Simulation summary

[N12-SX] Ba2InO3Br(100) (#129), 4.2 Å film: calculated minimum vertical band gap = 2.822 eV
[PBEsol] NaLi2Zr3Rh3Sn3 (Imm2): calculated minimum vertical band gap = 1.381 eV
[HSE06] Nb2MoO8 (#12), on the lattice of V2MoO8: calculated minimum vertical band gap = 1.810 eV
[TASK] monoclinic zinc tungsten oxide, -2.4% uniaxial strain along [001]: calculated minimum vertical band gap = 3.827 eV